Calculations on AlBN2 [No. 160] (under 6 GPa pressure) with r²SCAN yield a theoretical smallest direct gap of 4.441 eV. Calculations on H in an interstitial position complexed with a vacant O site (H_i–Va_O) in beta-gallium oxide [No. 12] with PBE0 yield a binding energy (positive if they attract) (v_O(+2) + H_i(+1) → v_O–H_i(+3)) of -0.51 eV. With r²SCAN+rVV10, we obtain for CsNaPtAs2 [Cmcm] a volume of 26.6 Å³/atom. With HSE, we obtain for a vacant Mg site (Va_Mg) in Mg2VN3 [No. 36] a transition level above valence band (-1/-2) of 1.04 eV and a transition level below conduction band (-1/-2) of 2.02 eV. Calculations on La4NSe2S [No. 10] with r²SCAN+rVV10 yield a unscreened plasma energy of free electrons of 2.87 eV, a least unscreened plasma energy over polarisations of 2.39 eV, a lowest plasmon of 2.02 eV, a width of clear window above plasmon of 0.00 eV, a plasmonic quality −ε1/ε2 at 633 nm of 0.39 and a sunlight absorbed by an opaque piece of 55 %. With r²SCAN+rVV10 shifted to the HSE06 gap, we obtain for C9H7FN2O [No. 19] a refractive index at long wavelengths of 1.83, an electronic permittivity of 3.33, a refractive index at 589 nm of 1.88, a birefringence at long wavelengths of 0.436, a birefringence at 589 nm of 0.504 and a Abbe number of 19. With vdW-DF-cx, we obtain for In2Al3AsBi4 [R3m] a density of states within about 0.2 eV of the Fermi level of 0.085 states/eV per atom. With r²SCAN, we obtain for amorphous hafnium lanthanum aluminum silicon oxide (La/(Hf+La+Al+Si) = 0.3, Al/(Hf+La+Al+Si) = 0.29, Si/(Hf+La+Al+Si) = 0.08) (remark: a learned potential made the glass) a static dielectric constant of 16.922. Calculations on CsK2Ag3Bi2 [No. 166] with r²SCAN+rVV10 yield an isochoric specific heat at 298 K of 0.206 J/(g K). Calculations on Ba3AlN3 [P21/c] with HSE yield an energy of the cheapest swap of two unlike atoms of 2.79 eV. Calculations on KTlAgCl3 [No. 11] with r²SCAN+rVV10 yield an energy above hull of 49 meV/atom, a cohesive energy of 3.08 eV/atom, a density of 4.26 g/cm³ and a formation energy with spin-orbit coupling of -1.317 eV/atom. With rev-vdW-DF2, we obtain for molybdenum oxydibromide [No. 12] (+3.6% biaxial (100) strain at constant perpendicular cell length) a density of states within about 0.2 eV of the Fermi level of 0.448 states/eV per atom, an energy relative to the unstrained cell of 42.31 meV/atom and a mean in-plane stress, positive in tension of 8.019 GPa. Calculations on the Mössbauer hyperfine parameters of 119Sn in NiSnF6 [No. 148] with r²SCAN yield an isomer shift against CaSnO3 or SnO2 (Sn) of -0.32 mm/s, a quadrupole splitting (Sn) of 0.08 mm/s, a field gradient Vzz (Sn) of -0.98 ×10²¹ V/m² and a field gradient's asymmetry (Sn) of 0.00. Calculations on holes in Sn2GeF6 [P-1] with HSE06+SOC yield a Seebeck coefficient at 600 K (doping 1e+18 per cm³) of 702 μV/K, a Seebeck coefficient at 600 K (doping 1e+19 per cm³) of 503 μV/K, a Seebeck coefficient at 600 K (doping 1e+20 per cm³) of 306 μV/K and a Seebeck coefficient at 600 K (doping 1e+21 per cm³) of 114 μV/K. Calculations on BaNiBiO6 [No. 149] with mTASK yield a net magnetic moment of 0.11 μB/atom. Calculations on Tl3PbNi2F9 [No. 164] with r²SCAN+U yield a hole mass (in the ab plane) of 3.4 m_e and a hole mass (along c) of 17 m_e.